Compound  Symmetry  Functional  Result
trigonal bismuth uranate (Bi2UO6)  P-3m1  r2SCAN meta-GGA  cell volume (Z = 1) 125.0 Å³
orthorhombic Al2ZnSiP4  Pmn21  r²SCAN+rVV10  unit cell volume 314.2 Å³; number of formula units Z 2; volume per atom 19.64 Å³
tetragonal titanium (Ti)  I4/mmm  CHGNet 0.3.0 (machine-learned potential)  volume of the conventional unit cell (2 atoms) 34.91 Å³
bcc rubidium  -  optB88-vdW  volume of the unit cell 142.6 Å³; number of atoms in the cell 2
cubic copper(I) selenide (Cu2Se)  Pn-3m  WC  cell volume V 141.1 Å³; number of formula units Z 2
monoclinic ZnHgCdMg2Se5  Cm  DFT-LDA  unit cell volume (20 atoms) 514.9 Å³
monoclinic Ti6Na2O11  C2/m  r2SCAN meta-GGA  volume of the unit cell 428.6 Å³; number of atoms in the cell 38; volume per atom 11.28 Å³
rhombohedral Ti2BN  R-3m  r2SCAN meta-GGA  unit cell volume (hexagonal axes, Z = 6) 245.0 Å³
thiospinel copper thiochromite  -  r2SCAN meta-GGA  unit-cell volume (Z = 8) 952.0 Å³; volume per atom 17.00 Å³
alpha-aluminum oxide  -  SCAN  unit-cell volume (hexagonal axes, 30 atoms) 253.2 Å³
hexagonal AlCuNiTi  P-6m2  DFT (PBEsol)  cell volume 106.4 Å³; number of atoms in the cell 8; volume per atom 13.30 Å³
monoclinic Pb5SrTe6  C2/m  PET-MAD-S 1.6 (machine-learned potential)  conventional cell volume (Z = 2) 851.8 Å³